Calculated properties

formula; space group; method; m_e* [m0]; lab value
TlCr5S8; C2/m; r²SCAN; 2.90; -
Ba3Bi(BO3)3; R-3, no. 148; r²SCAN; 2.60; -
RbScGaF7; Immm, no. 71; r²SCAN; 0.66; -
KTaO3 (potassium tantalum oxide); Pm-3m, no. 221; GGA-PBEsol; 0.38; electron mass 0.69 m_e (perovskite)
Ba2B10O17; P-1, no. 2; r²SCAN; 0.75; -
FrOH·H2O; Amm2, no. 38; r²SCAN; 0.36; -
KBe2AsH2; Cmcm, no. 63; r²SCAN; 0.64; -
melilite-type Na2LiBe2F7; -; r²SCAN; 0.64; -